Within r2SCAN+rVV10, the AlNa3K6Sb4(10-10) surface [P63/mmc] (2 Sb termination above 2 K, from the bulk band edges) is found to have a surface ionisation energy of 3.85 eV.
Within DFT-r2SCAN, SnGe [F-43m] is found to have a phonon contribution to the Helmholtz free energy (T = 50 K) of 27 meV/atom, a phonon contribution to the Helmholtz free energy (T = 100 K) of 22 meV/atom, a phonon contribution to the Helmholtz free energy (T = 200 K) of 0.0 meV/atom, a phonon contribution to the Helmholtz free energy (T = 298 K) of -34 meV/atom, a phonon contribution to the Helmholtz free energy (T = 600 K) of -180 meV/atom and a phonon contribution to the Helmholtz free energy (T = 1000 K) of -433 meV/atom.
The Ba(Mg) defect in MgBaO2 [Cmcm] was studied in DFT-HSE06, where its (+/0) level relative to the valence band maximum equals 0.83 eV and its donor ionization energy (+/0) equals 3.85 eV.
MoTl2OF5 [I4mm] was studied in DFT-HSE06, where its theoretical band gap Eg equals 3.12 eV.
NiDySi2 [Cmcm] was studied in DFT-r2SCAN, where its average energy of a set of vacancies equals 1.85 eV.
half-Heusler ZnLiP ((111) biaxial strain, ε = -2%) was studied in DFT-r2SCAN, where its theoretical minimum direct band gap equals 2.267 eV.
Fm-3m TiN(100) on F-43m VFeSb(100) was studied in r2SCAN+rVV10, where its minimum interfacial distance equals 1.87 angstrom and its interfacial dipole shift equals -1.12 eV.
Within DFT-HSE06, ZnCdMg2O4 [Pmmm] is found to have a me* of 0.24 m₀.
Within DFT-r2SCAN, Ru7Sc4Ge6 [Im-3m] is found to have a bulk elastic modulus of 175 GPa.
Ni10SrP6 [Pnma] was studied in DFT-r2SCAN, where its Sr 4d partial density of states at the Fermi level per eV per Sr atom equals 0.27, its Ni 3d partial density of states at the Fermi level per eV per Ni atom equals 0.49 and its P 3p partial density of states at the Fermi level per eV per P atom equals 0.39.
Within DD-r2SCANH with spin-orbit coupling, VMgCuO4 [Cmcm] is found to have a DD-r2SCANH minimum direct gap minus fundamental gap of 0.19 eV.
SbNiF6 [R-3] (under 6 GPa pressure) was studied in DFT-r2SCAN (remark: doubtful: two programs disagree under PBEsol), where its R at 589 nm equals 20.52 % and its n(193 nm) equals 1.573.
Mg2InTi3S8 [R-3m] was studied in DFT-r2SCAN, where its EFG Vzz (Mg) equals 0.31 ×10²¹ V/m², its EFG asymmetry parameter η at the Mg site equals 0.62, its unsigned quadrupole coupling constant (QCC) of Mg equals 1.50 MHz, its highest ν_NQR(Mg) equals 0.422 MHz, its EFG Vzz (In) equals 3.98 ×10²¹ V/m² and its EFG asymmetry parameter η at the In site equals 0.69.
Hg2Cr2O8·H2O [C2/c] was studied in DFT-HSE06, where its theoretical minimum direct energy gap equals 3.50 eV, its theoretical band gap with SOC equals 3.41 eV and its theoretical lowest direct energy gap with spin–orbit effects equals 3.46 eV.
MnZrSb2 [C2/m] was studied in DFT-r2SCAN, where its unsigned quadrupole coupling constant (QCC) of Mn equals 32.4 MHz and its highest ν_NQR(Mn) equals 9.18 MHz.
SnHgSe [Cmcm] was studied in r2SCAN+rVV10, where its second-order elastic constant C44 equals 5.2 GPa, its second-order elastic constant C55 equals 12.9 GPa and its second-order elastic constant C66 equals 25.5 GPa.
Within r2SCAN+rVV10, SnTeSe4 [C2/m] is found to have a maximum phonon frequency of 248 cm^-1, a highest zone-center longitudinal optical phonon frequency of 248 cm^-1, an average phonon frequency of 124 cm^-1, a Debye temperature θD from the average phonon frequency of 239 K, a largest gap in the phonon spectrum of 0 cm^-1 and an E_ZPE of 23.1 meV/atom.
TiTa2Si3C6 [P3m1] was studied in r2SCAN-L, where its E_form equals -0.10 eV/atom.
Within DFT-r2SCAN, Zn2SiS4 [Fd-3m] is found to have a ρ_calc of 3.821 g/cc, a ⟨dNN⟩ of 2.262 angstrom, a unit cell dimension a of 9.993 angstrom and a mean bond length at the Zn site for 6-fold coordination of 2.496 angstrom.
K2NiCO7P [P21/m] was studied in r2SCAN+U, where its cell volume per atom equals 14.5 A^3/atom.
SnZrCa2O6 [R3] (600 K) was studied in DFT-r2SCAN, where its wavenumber below which modes carry 50% of the heat in a polycrystal with 100 nm grains equals 92 cm^-1 and its wavenumber below which modes carry 90% of the heat in a polycrystal with 100 nm grains equals 268 cm^-1.
NbNiRhZn [F-43m] was studied in DFT-r2SCAN, where its Nb–Ni nearest-neighbor distance equals 2.63 angstrom, its Nb–Rh nearest-neighbor distance equals 2.63 angstrom and its Ni–Zn nearest-neighbor distance equals 2.63 angstrom.
Within DFT-r2SCAN, X2-Y2SiO5 is found to have a second-order elastic constant C11 of 214 GPa, a second-order elastic constant C12 of 61.7 GPa, a second-order elastic constant C13 of 79.0 GPa, a second-order elastic constant C22 of 179 GPa, a second-order elastic constant C23 of 19.7 GPa and a second-order elastic constant C33 of 194 GPa.
Within DFT-r2SCAN, In2RhBa8 [C2/m] is found to have a net spin moment of 0.02 μB per atom.